DFT results

Task: estimate the HSE06 result for BeCo2Si (P4/mmm).
Answer: cell volume V (4 atoms) 36.87 Å³ and volume per atom 9.217 Å³

Task: estimate the vdW-DF3-opt2 result for chalcopyrite MgSiAs2.
Answer: unit-cell volume (16 atoms) 380.7 Å³

Task: estimate the r²SCAN+rVV10 result for Al2 Ni3 Zn1 (P4/mmm).
Answer: cell volume (Z = 1) 69.53 Å³ and volume per atom 11.59 Å³

Q: What does HSE06 give for CuAu-type CuInS2?
A: The unit-cell volume is 85.81 Å³ and the number of formula units Z is 1.

Task: estimate the r²SCAN+D4 result for Al1 Zn1 (R-3m).
Answer: unit cell volume (hexagonal axes) 180.5 Å³ and number of atoms in the cell 12

Q: What does PET-MAD-S 1.6 (machine-learned potential) give for Zn2SiGeN4 (P21)?
A: The cell volume (16 atoms) is 181.8 Å³.

Q: What does r²SCAN+D3(BJ) give for ZnAl2Se4 (R-3m)?
A: The cell volume (hexagonal axes, Z = 3) is 488.0 Å³.

Q: What does r²SCAN+rVV10 give for La1 Mg2 Pd1 (Cmcm)?
A: The unit cell volume (16 atoms) is 376.0 Å³.

Q: What does r2SCAN give for Mg1 P2 Pt7 Sb2 (I4/mmm)?
A: The volume of the unit cell is 438.2 Å³, the number of formula units Z is 2 and the volume per atom is 18.26 Å³.

Task: estimate the r2SCAN result for As1 Zn1 Zr4 (P4/mcc).
Answer: cell volume (Z = 2) 239.0 Å³

Q: What does PBEsol give for Cl2 F1 Lu1 (C2/c)?
A: The unit cell volume is 305.2 Å³ and the number of formula units Z is 4.

Q: What does r2SCAN give for Ir1 Y3 (Pnma)?
A: The cell volume V is 434.7 Å³, the number of formula units Z is 4 and the volume per atom is 27.17 Å³.

Q: What does EAM (force field) give for Co3 Fe1 (P6_3/mmc)?
A: The volume of the unit cell is 89.81 Å³ and the number of formula units Z is 2.

Q: What does r²SCAN+U give for F6 Fe1 Mn1 Na1 (P321)?
A: The cell volume V (Z = 3) is 352.1 Å³ and the volume per atom is 13.04 Å³.

Q: What does r²SCAN+rVV10 give for Ru5 Y1 Zr4 (P4/mmm)?
A: The volume of the conventional unit cell (10 atoms) is 176.2 Å³ and the volume per atom is 17.62 Å³.

Task: estimate the Stillinger-Weber (force field) result for Cd2 S1 Te5 Zn4 (Cm).
Answer: unit cell volume 686.5 Å³ and number of formula units Z 2

Q: What does HSE06 give for Fe6 Ge1 Tl1 (P4/mmm) (remark: doubtful: it relaxed to a cell whose proportions differ from the given one's by over 8%)?
A: The unit cell volume is 112.2 Å³, the number of atoms in the cell is 8 and the volume per atom is 14.02 Å³.

Task: estimate the PBEsol result for Hg1 S2 Se1 Zn2 (P3m1).
Answer: unit cell volume (6 atoms) 133.2 Å³

Q: What does HSE06 give for N3 P1 Sr4 (Cm)?
A: The unit cell volume is 406.5 Å³ and the number of formula units Z is 2.

Q: What does r2SCAN give for Cd2 Pb1 S2 Te1 (I-4m2)?
A: The conventional cell volume is 383.0 Å³, the number of atoms in the cell is 12 and the volume per atom is 31.91 Å³.

Q: What does r2SCAN give for K1 Mo1 S2 (P2/c)?
A: The volume of the conventional unit cell (Z = 2) is 171.2 Å³.

Q: What does PBE0 give for Hf1 O3 Zn1 (R-3)?
A: The volume of the unit cell (hexagonal axes) is 348.3 Å³ and the number of formula units Z is 6.

Q: What does r2SCAN give for ordered Mg0.5Cd0.25Zn0.25Te (Cm)?
A: The unit cell volume is 525.3 Å³ and the number of atoms in the cell is 16.

Q: What does r2SCAN give for Nb3 O6 Ti1 (R-3)?
A: The unit cell volume (hexagonal axes) is 784.2 Å³ and the number of atoms in the cell is 60.